PtAg3SbTe4 [Pca21, #29]; r²SCAN+rVV10; crystal density: 8.46 g/cc; energy relative to competing phases: 61 meV/atom; E_coh: 3.31 eV per atom; DOS at E_F: 0.32 per eV per atom
La2Pd3PtP4 [P-4m2]; DFT (r2SCAN); crystal density: 8.44 g/cc
Cu2LiSi3P3S3 [P31m, #157]; DFT (r2SCAN); crystal density: 3.13 g/cc; energy relative to competing phases: 42 meV/atom; E_coh: 4.07 eV per atom
Sr2Fe2OS2H2 [I4/mmm]; DFT (r2SCAN); crystal density: 4.270 g/cc; mean nearest-neighbour (NN) spacing: 2.341 angstrom; length of lattice vector a: 4.013 angstrom; unit-cell edge length c: 17.82 angstrom; ⟨d_NN⟩ (H site, 4-fold coordination): 2.455 angstrom
Tl3NaSe4 [P4/mcc, #124]; r²SCAN+rVV10; crystal density: 7.34 g/cc; energy relative to competing phases: 9 meV/atom; E_coh: 2.89 eV per atom
PbCe2H2 [I4/mmm, #139]; DFT (r2SCAN); crystal density: 8.16 g/cc; energy relative to competing phases: -48 meV/atom; E_coh: 3.82 eV per atom; DOS at E_F: 0.23 per eV per atom
Ga2La3Ca [Pmc21, #26]; DFT (r2SCAN); crystal density: 5.61 g/cc
thortveitite-type Mn2P2O7; r²SCAN+U; crystal density: 3.72 g/cc; energy relative to competing phases: -30 meV/atom; vs expt.: density 3.71 g/cm³ (monoclinic, 298 K)
AlAg3P2 [P1, #1]; r²SCAN+rVV10; crystal density: 6.11 g/cc; energy relative to competing phases: 74 meV/atom; E_coh: 3.57 eV per atom; DOS at E_F: 0.15 per eV per atom
Ba6Si [P21/c, #14]; DFT (r2SCAN); crystal density: 3.64 g/cc; E_coh: 2.60 eV per atom; DOS at E_F: 0.43 per eV per atom
Al3Zr2C4 [P63/mmc, #194], no spin; DFT (r2SCAN); crystal density: 4.80 g/cc; E_coh: 6.46 eV per atom; DOS at E_F: 0.102 per eV per atom; vs expt.: Al3Zr2C4 (P63mc): density 4.73 g/cm³ (ceramic)
Li2GeMo3O8 [P63mc, #186]; r²SCAN+U; crystal density: 5.87 g/cc
VAu3 [Pm-3m]; DFT (r2SCAN); crystal density: 15.58 g/cc; mean nearest-neighbour (NN) spacing: 2.892 angstrom; length of lattice vector a: 4.090 angstrom; ⟨d_NN⟩ (Au site, 12-fold coordination): 2.892 angstrom
Ag2MgO2 [P-1]; r²SCAN+rVV10; crystal density: 6.59 g/cc; energy relative to competing phases: 54 meV/atom; E_coh: 4.02 eV per atom; DOS at E_F: 0.05 per eV per atom
RuTeSe [P213, #198]; r²SCAN+rVV10; crystal density: 8.61 g/cc; energy relative to competing phases: 12 meV/atom; E_coh: 4.44 eV per atom
Ir2RuCsAs3 [P21/m, #11]; DFT (r2SCAN); crystal density: 8.03 g/cc; energy relative to competing phases: 241 meV/atom; E_coh: 4.56 eV per atom; DOS at E_F: 0.31 per eV per atom
Ba6Pt2Zn [P-31m]; DFT (r2SCAN); crystal density: 5.04 g/cc; energy relative to competing phases: 36 meV/atom; E_coh: 3.29 eV per atom; DOS at E_F: 0.46 per eV per atom
MnCoNiSn [P4/nmm]; DFT (r2SCAN); crystal density: 8.93 g/cc; energy relative to competing phases: -18 meV/atom; E_coh: 4.16 eV per atom; DOS at E_F: 0.33 per eV per atom
alpha-Ge3N4; DFT (r2SCAN); crystal density: 5.24 g/cc; energy relative to competing phases: -155 meV/atom; E_coh: 4.56 eV per atom; vs expt.: density 5.25 g/cm³ (α)
SnPt2Se2 [P63/mmc, #194], no spin; r²SCAN+rVV10; crystal density: 10.92 g/cc; E_coh: 4.59 eV per atom; DOS at E_F: 0.60 per eV per atom
Cd2Zr3B4 [P-3m1, #164]; DFT (r2SCAN); crystal density: 7.04 g/cc; energy relative to competing phases: 20 meV/atom; E_coh: 5.62 eV per atom; DOS at E_F: 0.22 per eV per atom
InScO3 [Ibca, #73]; DFT (r2SCAN); crystal density: 5.51 g/cc; energy relative to competing phases: 30 meV/atom; E_coh: 5.80 eV per atom
non-crystalline Al0.53La0.24Zr0.17Si0.06O1.61; r²SCAN+rVV10 (remark: a learned potential made the glass); mass per unit volume: 4.486 g/cc; modulus of elasticity in tension: 114.707 GPa; avg. CN of cations: 5.384; mean bond length: 2.092 angstrom; E_form: -3.436 eV per atom
CuLi3Cl4 [Pmn21, #31]; DFT (r2SCAN); crystal density: 2.33 g/cc; energy relative to competing phases: 17 meV/atom